Nb3VO6 in R-3
functional: DFT (PBE)
magnetic moment per atom: 0.10 μB per atom

Li2EuCu2Ge2 in R-3m
functional: DFT (PBE)
magnetic moment per atom: 0.93 μB per atom

Pb5O4S in P4/nmm
functional: r²SCAN+rVV10
magnetic moment per atom: 0.00 μB per atom

TaMo2C in I4/mmm
functional: r2SCAN meta-GGA
magnetic moment per atom: 0.00 μB per atom

Ca5Au2 in C2/c
functional: r²SCAN+rVV10
magnetic moment per atom: 0.00 μB per atom

Na2Cu8Se5 in C2
functional: HSE06 hybrid DFT
magnetic moment per atom: 0.00 μB per atom

BaMn3O4 in Ama2
functional: r²SCAN+U
magnetic moment per atom: 0.00 μB per atom

Mg2InN in P63/mmc
functional: r2SCAN meta-GGA
magnetic moment per atom: 0.00 μB per atom

CdSn2Cl6 in R-3m
functional: r²SCAN+rVV10
magnetic moment per atom: 0.00 μB per atom

ordered Ga0.5Al0.5Sb in Pmc2_1
functional: r²SCAN+rVV10
magnetic moment per atom: 0.00 μB per atom

LaTcSi3 in I4mm
functional: DFT (PBEsol)
magnetic moment per atom: 0.00 μB per atom

AgBiP2Se6 in R-3
functional: r2SCAN meta-GGA
magnetic moment per atom: 0.00 μB per atom